Calculated properties

RbK2Mg2F7 (I4/mmm) | r²SCAN | total spin moment: 0.00 μB per formula unit
YV2Ga4 (I4/mmm) | r²SCAN | total spin moment: 0.00 μB per formula unit
B7 Fe8 Ga1 Li16 O32 (C2, no. 5) | HSE | total spin moment: 0.00 μB per formula unit
Co1 La2 Sb3 (P4/nmm, no. 129) | r²SCAN+rVV10 (remark: the magnetic order is undecided) | total spin moment: 1.05 μB per formula unit
Er3 Tl1 (Pnma, no. 62) | r²SCAN (remark: 4f moments left out) | total spin moment: 1.86 μB per formula unit
Cs4 Ge2 Ni1 O7 (P-1, no. 2) | r²SCAN | total spin moment: 0.00 μB per formula unit
B3 Cr1 Ni1 (Cmcm, no. 63) | r²SCAN | total spin moment: 0.00 μB per formula unit
Cu2 Ni1 Rh1 (Pmm2, no. 25) | AM05 (remark: another spin order may be lower) | total spin moment: 0.93 μB per formula unit